crystal & space group & theory & optical reflectivity R at 450 nm [%] & optical reflectivity R at 550 nm [%] & optical reflectivity R at 633 nm [%] & optical reflectivity R at 650 nm [%] \\
\hline
cubic Ba$_{2}$YTiO$_{6}$ & Fm$\bar{3}$m & r²SCAN & 11 & 10 & 9 & 9 \\
Sc4O & Pm-3m & r²SCAN & 40 & 49 & 52 & 51 \\
hexagonal Mg$_{3}$Pd$_{2}$Ag$_{3}$ & P$\bar{6}$2m & r²SCAN & 57 & 70 & 85 & 86 \\
monoclinic Pd$_{3}$AuSb & C2/c & r²SCAN & 48 & 55 & 59 & 60 \\
Th2CP & R-3m & r²SCAN & 33 & 31 & 34 & 35 \\
tetragonal La$_{2}$Ni$_{3}$ZnSn$_{4}$ & P$\bar{4}$m2 & r²SCAN & 44 & 46 & 46 & 46 \\
tetragonal La$_{2}$In$_{8}$Al & P4/mmm & r²SCAN & 65 & 71 & 74 & 74 \\
Ag2InAl & P4/mmm & r²SCAN & 69 & 78 & 79 & 80 \\
La7C2Bi3 & Cmmm & r2SCAN+rVV10 & 44 & 40 & 39 & 39 \\
CCoNiY$_{2}$ & P4/mmm & r²SCAN & 46 & 47 & 49 & 50 \\
orthorhombic Pt$_{2}$ZrIn & Pmmn & r²SCAN & 47 & 49 & 52 & 52 \\
trigonal As$_{2}$Se & P$\bar{3}$m1 & r2SCAN+rVV10 & 63 & 58 & 57 & 56 \\
tetragonal Sr$_{5}$Pd$_{2}$In & I4/mcm & r²SCAN & 52 & 54 & 55 & 55 \\
AlTa4S8 & P63/mmc & r²SCAN & 38 & 34 & 28 & 27 \\
orthorhombic Co$_{3}$Rh & Pmm2 & r²SCAN & 65 & 66 & 67 & 67 \\
tetragonal Sr$_{2}$PtCu$_{3}$Ga$_{4}$ & P$\bar{4}$m2 & r²SCAN & 63 & 70 & 74 & 74 \\